Crystal & Space group & System & Theory & Remark & Result \\
\hline
Cu₅Pd₆Te & No. 71 & - & r²SCAN & - & average Bader volume of Pd 15.8 Å^3; average Bader volume of Cu 11.3 Å^3; average Bader volume of Te 17.9 Å^3 \\
RbGdMnS3 & Cmcm & - & r2SCAN+rVV10 & - & occupied Mn 3d band center relative to the valence band maximum -2.43 eV; sulfur 3p occupation number per atom 4.9; occupied S 3p band center relative to the valence band maximum -2.26 eV \\
Ce₂K₃S₆Tl & No. 12 & - & HSE & - & calculated smallest direct gap 1.32 eV; calculated band gap including spin-orbit coupling 1.07 eV; calculated smallest same-k valence-to-conduction gap with SOC 1.17 eV \\
Cu2ZnSnSe3S & P1 & Sn vacancy & r2SCAN with HSE06 band edges & further charges may be stable & (+/2+) double donor level above the valence band 0.20 eV; (+/2+) double donor level below the conduction band 0.71 eV; (2−/+) transition level above the valence band 0.59 eV; (2−/+) transition level below the conduction band 0.32 eV \\
zinc-blende gallium arsenide & - & N_{As}–Vac_{As} complex & HSE & N_As–v_As can rearrange into a lower defect; v_As can rearrange into a lower defect & binding energy (positive if bound) for N_{As}⁰ + Vac_{As}³⁺ → (N_{As}–Vac_{As})³⁺ 0.20 eV; binding energy (positive if bound) for N_{As}⁰ + Vac_{As}⁺ → (N_{As}–Vac_{As})⁺ 0.17 eV; binding energy (positive if bound) for N_{As}⁰ + Vac_{As}⁻ → (N_{As}–Vac_{As})⁻ 0.21 eV \\
AlCaO₅Ta & No. 15 & N_{O} center, Wyckoff position 4e at (0, 0.07, 0.25) & HSE & further charges may be stable & (−/0) acceptor level above the valence band 2.19 eV; (−/0) acceptor level below the conduction band 3.35 eV \\
Be₂CuGaSe₄ & No. 121 & (101) surface, terminated by half a plane of Cu over Se & r²SCAN & - & γ_surf 0.59 J m⁻² \\
AgNbO₄Rb₂ & No. 121 & - & HSE & without LO-TO splitting & top zone-centre optical mode 824 1/cm \\
CrSc₂Te₆Tl₃ & No. 12 & - & r2SCAN+rVV10 & - & resistivity–mean free path product along the worst axis 323 ×10⁻¹⁶ Ω m²; charge-current spin polarization P_j 17 % \\
C₆H₁₆In₂N₂Se₅ & No. 15 & - & r2SCAN with spin–orbit coupling & - & r2SCAN E_g w/ SOC 2.07 eV \\
AlNbZr & No. 194 & - & GGA-PBEsol & without LO-TO splitting & top zone-centre optical mode 349 1/cm \\
PbTe₂Zn & No. 160 & - & sX-LDA & doubtful & CBM effective mass 0.32 m_e \\
BiInSe₃ & No. 36 & - & r2SCAN+rVV10 & - & energy cost of exfoliation per unit area (ΔE_exf) 16.2 meV/Å^2; E_exfoliation 45 meV per atom; interlayer binding energy for an energetically more favourable stacking 17.5 meV/Å^2 \\
HfNbCGe & P-3m1 & - & PET-OMAD-S (machine-learned potential) & - & G_Hill 88.71 GPa; isotropic Young's modulus in the Voigt–Reuss–Hill (VRH) scheme 224.6 GPa; second-order elastic constant C11 262.0 GPa; second-order elastic constant C12 98.55 GPa; second-order elastic constant C13 123.4 GPa; second-order elastic constant C33 226.4 GPa \\
Al₂Cu₆Mg & No. 15 & - & r²SCAN & - & principal EFG component V_zz at the Mg site -0.29 ×10²¹ V/m²; asymmetry parameter of the electric field gradient at Mg 0.20; Mg quadrupolar coupling magnitude 1.40 MHz; highest NQR transition frequency for Mg 0.418 MHz; principal EFG component V_zz at the Al site 0.41 ×10²¹ V/m²; asymmetry parameter of the electric field gradient at Al 0.92 \\
AsTe₄Ti & No. 12 & - & r2SCAN+rVV10 & - & Ti–Te nearest-neighbor distance 2.76 Å; As–Te nearest-neighbor distance 2.85 Å \\
Bi₄In₂S₉ & No. 165 & Vac_{S} center, Wyckoff position 6f (0.28, 0, 0.25) & r2SCAN+rVV10 with HSE06 band edges & further charges may be stable & (0/2+) transition level above the valence band 0.96 eV; (0/2+) transition level below the conduction band 0.30 eV \\
AgAuCaSr & No. 216 & - & r²SCAN & - & length of lattice vector a 7.498 Å; ρ_calc 6.815 g/cc; mean nearest-neighbour (NN) spacing 3.247 Å \\
La₂Si₂Y & No. 127 & - & r²SCAN & - & volume magnetization μ_0M 0.051 T; electron spin polarisation at ε_F 9 % \\
C₂₀H₁₅NO₃ & No. 2 & - & r2SCAN+rVV10 & - & n-type DOS effective mass 10 m_e; effective density of states in the conduction band at 300 K 8e+20 cm^-3; energy difference between the first and second conduction bands 0.13 eV; effective hole mass 8.8 m_e; hole DOS effective mass 8.3 m_e; effective density of states in the valence band at 300 K 6e+20 cm^-3 \\
Ca₄O₁₉Ta₆ & No. 197 & - & HSE06, of the electrons alone, at long wavelengths & - & birefringence δ 0.000; optical index n 1.949 \\
La₅Mg₃ & No. 65 & - & r²SCAN & - & volume per atom 33.3 A^3/atom \\
Ge₂MgO₆Sn & No. 15 & - & r²SCAN & - & calculated smallest same-k valence-to-conduction gap with SOC 2.51 eV \\
H₅RhSr₂ & No. 107 & - & r²SCAN & - & principal EFG component V_zz at the Sr site -2.34 ×10²¹ V/m²; asymmetry parameter of the electric field gradient at Sr 0.55; Sr quadrupolar coupling magnitude 17.3 MHz; highest NQR transition frequency for Sr 2.81 MHz; principal EFG component V_zz at the Rh site -5.46 ×10²¹ V/m²; asymmetry parameter of the electric field gradient at Rh 0.00 \\
Pd3(AsO4)2 & P-1 & at 300 K & r²SCAN & - & median group velocity of heat-carrying phonons along the direction of lowest thermal conductivity 1.3 km/s; median lifetime of the phonons responsible for heat conduction along the hardest heat-flow direction 23 ps \\
Cl₃NaZn & No. 148 & keeping the NaMnCl₃ lattice & GGA-PBEsol & without LO-TO splitting & top zone-centre optical mode 247 1/cm \\
CdMg₂S₆Zn₃ & No. 156 & - & MACE-MPA-0 (machine-learned potential) & - & minimum optical phonon frequency ω_min at the Γ point (imaginary modes negative) -48.83 1/cm \\
Laves phase CsBi2 & Fd-3m & - & PBE0 & - & heat of formation -0.27 eV/atom \\
calcium thiocyanate & No. 15 & Caᵢ center & r2SCAN with HSE06 band edges & further charges may be stable & ZPL (e⁻ capture at q = +1) 2.52 eV; Franck–Condon relaxation energy on electron trapping by the +1 charge state 1.98 eV; avg. phonon energy (e⁻ capture at q = +1) 41 meV; lower limit of the Huang-Rhys parameter for electron capture at q = +1 48.0; classical electron capture barrier ΔE_b (initial charge +1) 0.04 eV \\
luzonite-type As₄GaIn₃ & No. 215 & Asᵢ center & r2SCAN+rVV10 with HSE06 band edges & - & (0/+) donor level above the valence band 0.58 eV; (0/+) donor level below the conduction band 0.00 eV \\
BeCd4SeTe4 & R3m & - & GGA-PBEsol & - & heat of formation -0.36 eV/atom \\
Mn5Nb(PO4)6 & P1 & - & r2SCAN+U & - & rigidity modulus 45.3 GPa; Young's modulus of elasticity 120 GPa; transverse contraction ratio 0.33; ρ_calc 3.45 g/cc; incompressibility K 111 GPa; universal anisotropy 0.44 \\